Calculated properties

a-Bi$_{0.13}$Al$_{0.08}$Te$_{0.79}$O$_{x}$; r2SCAN with HSE06's shift (remark: a learned potential made the glass); computed E$_{Tauc}$ 3.780 eV; n(633 nm) 2.187
MgPd2Sb [Fm-3m], (110) surface, 4.6 Å film; r²SCAN; mean nearest-neighbour distance 2.686 angstrom; distance between the top and bottom atomic planes of the slab 2.475 angstrom; minimum atomic pair distance r$_{min}$ 2.684 angstrom
Ca$_{5}$In$_{4}$Mg [#123]; r²SCAN; average atomic basin volume of calcium from Bader analysis 16.1 Å^3; average atomic basin volume of magnesium from Bader analysis 38.7 Å^3; average atomic basin volume of indium from Bader analysis 42.3 Å^3
Ag$_{3}$CuS$_{2}$ [#88]; r²SCAN; electron effective mass in the ab plane 0.48 mₑ; electron effective mass along c 0.55 mₑ
tantalum trialuminide–indium phosphide (001) interface; r2SCAN with HSE06 band edges (remark: this method failed its lab check); n-type barrier height 0.28 eV; p-type barrier height 1.05 eV
Ni$_{3}$Sn$_{4}$(001)/silver chloride (100); r2SCAN+rVV10 with HSE06 band edges (remark: this method failed a lab check: a barrier's change between two metals on one substrate); n-type barrier height 1.12 eV; p-type barrier height 1.24 eV
ScAu2Ga [P63/mmc]; r²SCAN; 3d-projected electron count per Sc site in the occupied bands 1.8; band center ε_3d − E$_{F}$ of occupied Sc states -2.64 eV; 5d-projected electron count per Au site in the occupied bands 9.6; band center ε_5d − E$_{F}$ of occupied Au states -5.51 eV; 4s-projected electron count per Ga site in the occupied bands 1.4; band center ε_4s − E$_{F}$ of occupied Ga states -7.04 eV
Ba$_{4}$F$_{10}$Sn [#87]; r²SCAN; conduction-band effective mass 1.30 mₑ
AuIrS$_{4}$ [#10]; r²SCAN; modulus of rigidity 49.8 GPa; elastic modulus 120 GPa; transverse contraction ratio 0.21; mass density 7.56 g/cm³; hydrostatic bulk modulus 63.3 GPa; A$_{U}$ 1.1
La2PtAuAl6 [P4mm]; r²SCAN; La 5d partial density of states at the Fermi level per eV per La atom 0.71; La 4f partial density of states at the Fermi level per eV per La atom 0.084; Pt 5d partial density of states at the Fermi level per eV per Pt atom 0.19; Au 5d partial density of states at the Fermi level per eV per Au atom 0.060; Al 3p partial density of states at the Fermi level per eV per Al atom 0.29
AuLi2 [I41/amd]; HSE (remark: doubtful: it includes the strain energy of another functional's geometry); formation energy per atom -0.41 eV/atom
Nb$_{4}$O$_{12}$V [#1]; HSE; computed band gap E$_{g}$ 3.06 eV
Sr$_{2}$GaCmO$_{5}$ [#69]; r²SCAN; hole effective mass along b 0.89 mₑ; m$_{h}$* along a 7.2 mₑ
TlZnInS3 [P21/m]; r2SCAN+rVV10; computed minimum direct band gap 2.12 eV; computed band gap with SOC 1.67 eV
PbRb$_{2}$Te$_{6}$Th$_{2}$ [#12]; r2SCAN+rVV10; energy above hull (E$_{hull}$) 5 meV atom⁻¹; E$_{coh}$ per atom 4.23 eV/atom; mass density 5.73 g/cm³; SOC-corrected formation energy -1.252 eV/atom
AlNi$_{4}$Si [#26]; r²SCAN; average atomic basin volume of nickel from Bader analysis 12.5 Å^3; average atomic basin volume of aluminum from Bader analysis 5.0 Å^3; average atomic basin volume of silicon from Bader analysis 10.6 Å^3